First-principles data

ScZrNi4Al2 (P-6m2) | HSE06 | unit cell volume (8 atoms) 115.3 Å³
NaLiGeS₃ (No. 9) | r2SCAN+rVV10 | unit cell volume 535.0 Å³ | number of atoms in the cell 24
CsTl₂VS₄ (No. 121) | PBE | unit cell volume 501.4 Å³ | number of formula units Z 2 | volume per atom 31.34 Å³
AlGa3N2As2 (Fmm2) | PBEsol | unit cell volume (32 atoms) 519.0 Å³ | volume per atom 16.22 Å³
MgZnIn₄Se₈ (No. 160) | r2SCAN | unit cell volume (hexagonal axes) 1075 Å³ | number of formula units Z 3
Bi₂Se₂Te (No. 160) | r2SCAN+D3(BJ) | unit cell volume (hexagonal axes, Z = 3) 462.5 Å³ | volume per atom 30.84 Å³
Sn₃PtSe₈ (No. 164) | rev-vdW-DF2 | unit cell volume 296.2 Å³ | number of atoms in the cell 12
AuCu3-type ScGa₃ | PET-OMAD-S (machine-learned potential) | unit cell volume (4 atoms) 66.19 Å³ | volume per atom 16.55 Å³
MgHfCuZn (No. 216) | rev-vdW-DF2 | unit cell volume 266.9 Å³ | number of formula units Z 4 | volume per atom 16.68 Å³
Sc₂VIr₅B₂ (No. 127) | r2SCAN | unit cell volume 269.0 Å³ | number of atoms in the cell 20 | volume per atom 13.45 Å³
γ′-Ni3Al (Pm-3m) | MACE-MPA-0 (machine-learned potential) | unit cell volume (4 atoms) 45.17 Å³
Y4InGaO (Pm) | r2SCAN | unit cell volume 356.5 Å³ | number of atoms in the cell 14 | volume per atom 25.46 Å³
HfAu (No. 129) | PBE | unit cell volume 78.64 Å³ | number of atoms in the cell 4
NiIn3 (Pnma) | r2SCAN+rVV10 | unit cell volume (Z = 4) 313.8 Å³ | volume per atom 19.61 Å³
Ir2Rh3Ni2 (P-1) | PBEsol | unit cell volume 90.02 Å³ | number of atoms in the cell 7
Ni₄Si (No. 87) | r2SCAN | unit cell volume 104.1 Å³ | number of atoms in the cell 10 | volume per atom 10.41 Å³